1. MgSn3 (P63/mmc, no. 194): GGA-PBEsol volume of the conventional unit cell 199.2 Å³, number of formula units Z 2
2. β-BiFeO3 (Pnma, no. 62): r2SCAN+U+rVV10 conventional cell volume 238.2 Å³, number of formula units Z 4